r2SCAN+U predicts that CoRh2O4 (cobalt rhodite) (space group #227) has a volume per atom of 11 Å^3/atom.